DFT results

## Ca5MnS6 in C2/m
r2SCAN meta-GGA results
vibrational free energy F_vib at T = 50 K: 36 meV/atom
vibrational free energy F_vib at T = 100 K: 34 meV/atom
vibrational free energy F_vib at T = 200 K: 19 meV/atom
vibrational free energy F_vib at T = 298 K: -7 meV/atom
vibrational free energy F_vib at T = 600 K: -127 meV/atom
vibrational free energy F_vib at T = 1000 K: -345 meV/atom